Simulation summary

With GFN1-xTB (tight binding), we obtain for a sheet of WMoSSe3 a computed largest spacing between adjacent energy levels near the Fermi level of 1.693 eV and a computed HOMO-LUMO energy gap ΔEHL of 1.693 eV. With DD-RSH-CAM, we obtain for strontium at the barium position in BaMgLa₂O₅ in Immm (1 in 5) a computed largest spacing between adjacent energy levels near the Fermi level of 5.488 eV and a computed HOMO-LUMO energy gap ΔEHL of 5.488 eV.